First-principles data

crystal, space group, case, method, onset of strong absorption (10 per μm) [eV], reflectance at 589 nm [%], refractive index at 589 nm, extinction coefficient at 589 nm, refractive index at 193 nm, extinction coefficient at 193 nm
La2 Mg1 O6 Zr1, "R-3, #148", under biaxial strain of +0.5% in the (0001) plane, M06-HF, 13.41, 6.649, 1.695, 0.000, 1.764, 0.000
Ga2SSe2, I41md, -, RS-DDH, 3.950, 16.96, 2.400, 0.000, 2.682, 1.675
Fr2PtF6, Fm-3m, -, HSE06, 7.270, 4.422, 1.532, 0.000, 1.774, 0.000
Ag2 As1 Ga1 Se4, "I-4, #82", -, r²SCAN, 1.464, 36.22, 3.522, 1.280, 1.997, 1.884